First-principles data

Formula, Space group, System, Theory, Remark, Result
Cd8Te7Se, F-43m, -, r²SCAN+rVV10, -, "constant-volume heat capacity (Cv, 50 K) 208 J/(mol K); constant-volume heat capacity (Cv, 100 K) 323 J/(mol K); constant-volume heat capacity (Cv, 200 K) 378 J/(mol K); constant-volume heat capacity (Cv, 298 K) 389 J/(mol K); constant-volume heat capacity (Cv, 600 K) 397 J/(mol K); constant-volume heat capacity (Cv, 1000 K) 398 J/(mol K)"
Sr2SnGe2, P4/mbm, -, DFT (r2SCAN), -, energy above the convex hull 50 meV per atom; cohesive energy E_c 3.53 eV atom⁻¹; D(E_F) 0.43 per eV per atom; unrenormalized Sommerfeld coefficient γ_0 5.05 mJ/(mol K²); mass per unit volume 5.25 g cm⁻³; formation energy with SOC -0.611 eV atom⁻¹
RhPt8, I4/mmm, +1.5% [001] uniaxial strain, PBEsol+DMFT, -, Sommerfeld parameter γ 49.662 mJ/(mol K²)
HfNiGe, P63mc, -, PBEsol+DMFT, -, Sommerfeld parameter γ 2.010 mJ/(mol K²)
LaY2Bi3, P-3m1, -, r²SCAN+rVV10, -, energy above the convex hull 6 meV per atom; cohesive energy E_c 4.62 eV atom⁻¹; D(E_F) 0.11 per eV per atom; unrenormalized Sommerfeld coefficient γ_0 1.56 mJ/(mol K²); mass per unit volume 7.95 g cm⁻³; formation energy with SOC -1.175 eV atom⁻¹
MgPdAu, P63/mmc, -, DFT (r2SCAN), -, energy above the convex hull 49 meV per atom; cohesive energy E_c 3.63 eV atom⁻¹; D(E_F) 0.29 per eV per atom; unrenormalized Sommerfeld coefficient γ_0 2.07 mJ/(mol K²); mass per unit volume 11.05 g cm⁻³; formation energy with SOC -0.552 eV atom⁻¹
Ce2PS, I41/amd, -, DFT (r2SCAN), -, energy above the convex hull 0.0 meV per atom; cohesive energy E_c 5.68 eV atom⁻¹; D(E_F) 0.52 per eV per atom; unrenormalized Sommerfeld coefficient γ_0 4.88 mJ/(mol K²); mass per unit volume 5.60 g cm⁻³
BaZn3Al2, Cmcm, -, DFT (r2SCAN), -, energy above the convex hull 23 meV per atom; cohesive energy E_c 2.52 eV atom⁻¹; D(E_F) 0.28 per eV per atom; unrenormalized Sommerfeld coefficient γ_0 4.02 mJ/(mol K²); mass per unit volume 5.23 g cm⁻³
ErNiAl4, Cmcm, -, r²SCAN+DMFT at 600 K with a fixed double counting, 4f levels left out, "minimum of the magnetic-ion character at the VBM and at the CBM (DMFT, 0 if gapless or if the gap is set by a wide band) 0.00 %; electronic heat capacity coefficient by DMFT 3.90 mJ/(mol K²)"
Na2ZrSe3, C2/m, -, DFT (r2SCAN), -, "constant-volume heat capacity (Cv, 50 K) 52.8 J/(mol K); constant-volume heat capacity (Cv, 100 K) 106.8 J/(mol K); constant-volume heat capacity (Cv, 200 K) 136.2 J/(mol K); constant-volume heat capacity (Cv, 298 K) 143.4 J/(mol K); constant-volume heat capacity (Cv, 600 K) 148.2 J/(mol K); constant-volume heat capacity (Cv, 1000 K) 148.8 J/(mol K)"
Pt7Ag3, Amm2, -, DFT (r2SCAN), -, energy above the convex hull 73 meV per atom; cohesive energy E_c 4.81 eV atom⁻¹; D(E_F) 0.98 per eV per atom; unrenormalized Sommerfeld coefficient γ_0 23.0 mJ/(mol K²); mass per unit volume 17.81 g cm⁻³
La5Pd2Au, I4/mcm, -, DFT (r2SCAN), -, energy above the convex hull 41 meV per atom; cohesive energy E_c 4.54 eV atom⁻¹; D(E_F) 0.90 per eV per atom; unrenormalized Sommerfeld coefficient γ_0 17.04 mJ/(mol K²); mass per unit volume 8.07 g cm⁻³; formation energy with SOC -0.636 eV atom⁻¹
Ti4AlC2, Cmcm, -, DFT (r2SCAN), -, energy above the convex hull 75 meV per atom; cohesive energy E_c 6.08 eV atom⁻¹; D(E_F) 0.44 per eV per atom; unrenormalized Sommerfeld coefficient γ_0 7.35 mJ/(mol K²); mass per unit volume 4.36 g cm⁻³
DyAu2Al2, P4/nmm, -, DFT (r2SCAN), 4f levels left out, energy above the convex hull 0.0 meV per atom; D(E_F) 0.40 per eV per atom; unrenormalized Sommerfeld coefficient γ_0 4.65 mJ/(mol K²); mass per unit volume 10.46 g cm⁻³; formation energy with SOC -0.784 eV atom⁻¹
RhIn6Sb2, P-62m, -, r²SCAN+rVV10, -, energy above the convex hull 121 meV per atom; cohesive energy E_c 3.18 eV atom⁻¹; D(E_F) 0.35 per eV per atom; unrenormalized Sommerfeld coefficient γ_0 7.38 mJ/(mol K²); mass per unit volume 7.83 g cm⁻³; formation energy with SOC -0.144 eV atom⁻¹
W3Ti, P4/mmm, -, DFT (PBEsol), -, lowest Γ-point phonon frequency excluding acoustic modes (imaginary reported as negative) 140.8 1/cm; mean coefficient of linear thermal expansion at room temperature 5.410 ppm/°C; Grüneisen γ(300 K) 1.695; constant-pressure heat capacity at room temperature 96.32 J/(mol K); S at 298.15 K 127.12 J/(mol K)